Simulation summary

## Ga9 Ir2 Np3 (Immm, No. 71)
r²SCAN results
magnetic moment: 3.75 μB per formula unit